Computed values

copper(I) phosphate [No. 215] by DFT-r2SCAN → interband imaginary permittivity ε″ at 3 eV 1.7, interband imaginary permittivity ε″ at 5 eV 2.1
BaPdCuP2 [No. 119] by DFT-r2SCAN → interband imaginary permittivity ε″ at 0.5 eV 17, interband imaginary permittivity ε″ at 0.75 eV 9.2, interband imaginary permittivity ε″ at 1 eV 6.3, interband imaginary permittivity ε″ at 1.25 eV 11, interband imaginary permittivity ε″ at 1.5 eV 20, interband imaginary permittivity ε″ at 2 eV 10
CaRhSb [No. 62] by DFT-r2SCAN → interband imaginary permittivity ε″ at 0.5 eV 67, interband imaginary permittivity ε″ at 0.75 eV 38, interband imaginary permittivity ε″ at 1 eV 23, interband imaginary permittivity ε″ at 1.25 eV 15, interband imaginary permittivity ε″ at 1.5 eV 8.6, interband imaginary permittivity ε″ at 2 eV 6.8
Mg8Pd2Sn3 [No. 65] by DFT-r2SCAN → interband imaginary permittivity ε″ at 0.5 eV 60, interband imaginary permittivity ε″ at 0.75 eV 65, interband imaginary permittivity ε″ at 1 eV 55, interband imaginary permittivity ε″ at 1.25 eV 42, interband imaginary permittivity ε″ at 1.5 eV 33, interband imaginary permittivity ε″ at 2 eV 23
Au3SiBi [No. 74] by DFT-r2SCAN → interband imaginary permittivity ε″ at 0.5 eV 30, interband imaginary permittivity ε″ at 0.75 eV 30, interband imaginary permittivity ε″ at 1 eV 39, interband imaginary permittivity ε″ at 1.25 eV 39, interband imaginary permittivity ε″ at 1.5 eV 30, interband imaginary permittivity ε″ at 2 eV 24
Ni2ZnAl2 [No. 127] by DFT-r2SCAN → interband imaginary permittivity ε″ at 0.5 eV 38, interband imaginary permittivity ε″ at 0.75 eV 21, interband imaginary permittivity ε″ at 1 eV 17, interband imaginary permittivity ε″ at 1.25 eV 25, interband imaginary permittivity ε″ at 1.5 eV 35, interband imaginary permittivity ε″ at 2 eV 23
Mg2GaSi [P21/m] by DFT-r2SCAN → interband imaginary permittivity ε″ at 3 eV 37, interband imaginary permittivity ε″ at 5 eV 6.1
NbMnRuGe [No. 216] by DFT-r2SCAN → interband imaginary permittivity ε″ at 3 eV 35, interband imaginary permittivity ε″ at 5 eV 15
La2Rh3AuGa4 [P-4m2] by DFT-r2SCAN → interband imaginary permittivity ε″ at 3 eV 9.5, interband imaginary permittivity ε″ at 5 eV 6.2
La3IrAg2 [No. 65] by DFT-r2SCAN → interband imaginary permittivity ε″ at 3 eV 10, interband imaginary permittivity ε″ at 5 eV 7.3
MgTiRhIr [No. 216] by DFT-r2SCAN → interband imaginary permittivity ε″ at 3 eV 18, interband imaginary permittivity ε″ at 5 eV 10
Tb3CuAl3Ge2 [P-62m] by DFT-r2SCAN → interband imaginary permittivity ε″ at 3 eV 16, interband imaginary permittivity ε″ at 5 eV 7.7